Simulation summary

1. NbV<sub>2</sub> (space group Fd-3m, cubic): DFT-PBE volumetric mass density 7.07 g/cc, ΔE vs. competing phases 13 meV per atom, cohesive energy 5.96 eV atom⁻¹, total density of states (TDOS) at E<sub>F</sub> 1.91 per eV per atom
2. Lu<sub>2</sub>CI<sub>2</sub> (space group R-3m, rhombohedral): r2SCAN+rVV10 volumetric mass density 8.15 g/cc, ΔE vs. competing phases 129 meV per atom, cohesive energy 5.00 eV atom⁻¹
3. V<sub>4</sub>W<sub>3</sub>Os<sub>5</sub> (space group P4/mmm, tetragonal): DFT-r2SCAN volumetric mass density 16.49 g/cc, cohesive energy 7.07 eV atom⁻¹, total density of states (TDOS) at E<sub>F</sub> 0.71 per eV per atom
4. Li<sub>2</sub>PtSn (space group F-43m, cubic): DFT-PBE volumetric mass density 8.47 g/cc, ΔE vs. competing phases -107 meV per atom, cohesive energy 3.63 eV atom⁻¹, total density of states (TDOS) at E<sub>F</sub> 0.34 per eV per atom